{"compound": "V3Ge", "space_group": "P4/mmm", "method": "r²SCAN", "ε2^inter(3 eV)": 17, "ε2^inter(5 eV)": 11}
{"compound": "Zn₂SiAs₃", "space_group": "Imm2", "method": "r²SCAN", "ε2^inter(0.5 eV)": 7.5, "ε2^inter(0.75 eV)": 7.1, "ε2^inter(1 eV)": 7.8, "ε2^inter(1.25 eV)": 4.6, "ε2^inter(1.5 eV)": 2.7, "ε2^inter(2 eV)": 2.0}
{"compound": "AgAu₄Zn₂Si", "space_group": "R3̄m", "method": "r²SCAN", "ε2^inter(0.5 eV)": 107, "ε2^inter(0.75 eV)": 69, "ε2^inter(1 eV)": 44, "ε2^inter(1.25 eV)": 32, "ε2^inter(1.5 eV)": 25, "ε2^inter(2 eV)": 14}
{"compound": "CaYPd₄Al₂", "space_group": "P6̄m2", "method": "r²SCAN", "ε2^inter(0.5 eV)": 111, "ε2^inter(0.75 eV)": 41, "ε2^inter(1 eV)": 16, "ε2^inter(1.25 eV)": 9.9, "ε2^inter(1.5 eV)": 7.7, "ε2^inter(2 eV)": 7.1}
{"compound": "TiCoNiGe", "space_group": "F4̄3m", "method": "r²SCAN", "ε2^inter(3 eV)": 19, "ε2^inter(5 eV)": 12}
{"compound": "Mg2Ag6Zn", "space_group": "P42/mnm", "method": "r²SCAN", "ε2^inter(0.5 eV)": 230, "ε2^inter(0.75 eV)": 83, "ε2^inter(1 eV)": 28, "ε2^inter(1.25 eV)": 12, "ε2^inter(1.5 eV)": 6.6, "ε2^inter(2 eV)": 3.1}
{"compound": "La₂Pt₃CuSb₄", "space_group": "P4̄m2", "method": "r²SCAN", "ε2^inter(0.5 eV)": 75, "ε2^inter(0.75 eV)": 49, "ε2^inter(1 eV)": 23, "ε2^inter(1.25 eV)": 18, "ε2^inter(1.5 eV)": 15, "ε2^inter(2 eV)": 19}
{"compound": "Sr5Si7", "space_group": "P-62m", "method": "r²SCAN", "ε2^inter(3 eV)": 17, "ε2^inter(5 eV)": 7.4}
{"compound": "YMg₂Cu₂", "space_group": "I4/mmm", "method": "r²SCAN", "ε2^inter(3 eV)": 6.7, "ε2^inter(5 eV)": 4.7}
{"compound": "LaNi₂PtB", "space_group": "Imma", "method": "r²SCAN", "ε2^inter(0.5 eV)": 51, "ε2^inter(0.75 eV)": 50, "ε2^inter(1 eV)": 40, "ε2^inter(1.25 eV)": 31, "ε2^inter(1.5 eV)": 30, "ε2^inter(2 eV)": 20}
{"compound": "La₃Ni₄Ga₄", "space_group": "I4̄3m", "method": "r²SCAN", "ε2^inter(3 eV)": 14, "ε2^inter(5 eV)": 7.6}
{"compound": "MgRhAl₃", "space_group": "Pnma", "method": "r²SCAN", "ε2^inter(3 eV)": 12, "ε2^inter(5 eV)": 6.1}